First-principles data

Fe80B13Si7 amorphous alloy / r2SCAN meta-GGA (remark: a learned potential made the glass) / vibrational entropy (300 K): 3.07 k_B per atom / vibrational zero-point energy: 46.6 meV per atom
a-Te42As31Ge27 / r²SCAN+rVV10 (remark: a learned potential made the glass) / vibrational entropy (300 K): 5.21 k_B per atom / vibrational zero-point energy: 23.7 meV per atom
a-Ta2O5-TiO2-SiO2-La2O3 (29.1 mol% Ta2O5, 27.8 mol% SiO2 and 3.3 mol% La2O3, balance TiO2) / r²SCAN+rVV10 (remark: a learned potential made the glass) / vibrational entropy (300 K): 2.21 k_B per atom / vibrational zero-point energy: 78.5 meV per atom
amorphous Pb50Te50 oxide / r²SCAN+rVV10 (remark: a learned potential made the glass) / vibrational entropy (300 K): 3.63 k_B per atom / vibrational zero-point energy: 51.6 meV per atom
a-Se83Ge9S8 / r²SCAN+rVV10 (remark: a learned potential made the glass) / vibrational entropy (300 K): 5.15 k_B per atom / vibrational zero-point energy: 26.9 meV per atom
a-ZnO-GeO2-In2O3 (30.9 mol% GeO2 and 3.1 mol% In2O3, balance ZnO) / r²SCAN+rVV10 (remark: a learned potential made the glass) / vibrational entropy (300 K): 2.61 k_B per atom / vibrational zero-point energy: 65.6 meV per atom
a-Sn0.8Hf0.2O2 / r²SCAN+rVV10 (remark: a learned potential made the glass) / vibrational entropy (300 K): 2.37 k_B per atom / vibrational zero-point energy: 68.8 meV per atom
a-SiO2-B2O3 (31.6 mol% B2O3, balance SiO2) / r²SCAN+rVV10 (remark: a learned potential made the glass; the cells have voids) / vibrational entropy (300 K): 1.66 k_B per atom / vibrational zero-point energy: 116 meV per atom
a-Ge44Se24Te24As8 / r²SCAN+rVV10 (remark: a learned potential made the glass) / vibrational entropy (300 K): 5.05 k_B per atom / vibrational zero-point energy: 24.6 meV per atom
a-Si0.79B0.21O0.95N0.63 / r²SCAN+rVV10 (remark: a learned potential made the glass) / vibrational entropy (300 K): 1.40 k_B per atom / vibrational zero-point energy: 113 meV per atom
a-Te50Sb32Se18 / r²SCAN+rVV10 (remark: a learned potential made the glass) / vibrational entropy (300 K): 5.97 k_B per atom / vibrational zero-point energy: 17.7 meV per atom
Ni82B6P6Si6 amorphous alloy / r2SCAN meta-GGA (remark: a learned potential made the glass) / vibrational entropy (300 K): 3.37 k_B per atom / vibrational zero-point energy: 42.0 meV per atom